C16H6F10N2 (space group P-1) was studied in r2SCAN+rVV10, where its energy above the ground-state hull equals 363 meV atom⁻¹, its cohesive energy E_c equals 5.13 eV per atom and its mass density equals 1.96 g/cm3.
SrCaMo2O8 (space group I-4m2) was studied in r2SCAN, where its energy above the ground-state hull equals 51 meV atom⁻¹, its cohesive energy E_c equals 5.87 eV per atom and its mass density equals 3.91 g/cm3.
Within r2SCAN+rVV10, K3Ce2DySe6 (space group C2/m) (remark: 4f levels left out) is found to have an energy above the ground-state hull of 4 meV atom⁻¹, a mass density of 4.74 g/cm3 and a net magnetisation (Dy-4f moments not included) of 0.00 μB per formula unit.
CsPb (space group I41/acd) was studied in r2SCAN, where its energy above the ground-state hull equals 0.0 meV atom⁻¹, its cohesive energy E_c equals 2.16 eV per atom, its mass density equals 5.76 g/cm3 and its formation energy per atom including spin-orbit coupling equals -0.431 eV per atom.
Sn2PoSe6 (space group C2/m) was studied in r2SCAN+rVV10, where its energy above the ground-state hull equals 4 meV atom⁻¹, its cohesive energy E_c equals 3.17 eV per atom, its mass density equals 6.15 g/cm3 and its formation energy per atom including spin-orbit coupling equals -0.290 eV per atom.
RaAc2MnS5 (space group I4/mcm) was studied in r2SCAN+rVV10, where its energy above the ground-state hull equals 0.0 meV atom⁻¹, its cohesive energy E_c equals 5.38 eV per atom, its mass density equals 6.28 g/cm3 and its formation energy per atom including spin-orbit coupling equals -2.239 eV per atom.
Within r2SCAN+U, Cs3Pu(PO4)2 (space group C2/m) is found to have an energy above the ground-state hull of 0.0 meV atom⁻¹ and a mass density of 5.34 g/cm3.
Within r2SCAN+U+rVV10, NiICl (space group C2/m) is found to have an energy above the ground-state hull of 28 meV atom⁻¹, a mass density of 4.88 g/cm3 and a formation energy per atom including spin-orbit coupling of -0.625 eV per atom.
When Ba3NiNb2O9 (P-3m1) is measured, the density is 6.554 g/cm³ (1:2 ordered hexagonal perovskite, theoretical density from lattice parameters). triple perovskite Ba3NiNb2O9 was studied in r2SCAN+U, where its energy above the ground-state hull equals 0.0 meV atom⁻¹ and its mass density equals 6.51 g/cm3.
Within r2SCAN, Ce2AcNpO8 (space group Pmmm) is found to have an energy above the ground-state hull of 51 meV atom⁻¹, a cohesive energy E_c of 6.82 eV per atom, a mass density of 8.58 g/cm3 and a formation energy per atom including spin-orbit coupling of -3.615 eV per atom.
Within r2SCAN+rVV10, Tl2UO2S2 (space group C2/m) is found to have an energy above the ground-state hull of 61 meV atom⁻¹, a cohesive energy E_c of 4.94 eV per atom, a mass density of 7.66 g/cm3 and a formation energy per atom including spin-orbit coupling of -1.690 eV per atom.
V(OH)F (space group P2_12_12_1) was studied in r2SCAN+U, where its energy above the ground-state hull equals 32 meV atom⁻¹ and its mass density equals 3.78 g/cm3.
BaIn2Te4 (space group I4/m) was studied in r2SCAN+rVV10, where its energy above the ground-state hull equals 89 meV atom⁻¹, its cohesive energy E_c equals 3.38 eV per atom, its mass density equals 5.53 g/cm3 and its formation energy per atom including spin-orbit coupling equals -0.865 eV per atom.
NaAg2HfF8 (space group P2/m) was studied in r2SCAN+rVV10, where its energy above the ground-state hull equals 94 meV atom⁻¹, its cohesive energy E_c equals 4.47 eV per atom, its mass density equals 5.25 g/cm3 and its formation energy per atom including spin-orbit coupling equals -2.696 eV per atom.
Within r2SCAN, BaCoOS (space group Cmcm) is found to have an energy above the ground-state hull of 15 meV atom⁻¹, a cohesive energy E_c of 4.95 eV per atom and a mass density of 5.29 g/cm3.
Within r2SCAN, Ba3Tc2O7 (space group I4/mmm) is found to have an energy above the ground-state hull of 0.0 meV atom⁻¹, a cohesive energy E_c of 5.72 eV per atom and a mass density of 6.85 g/cm3.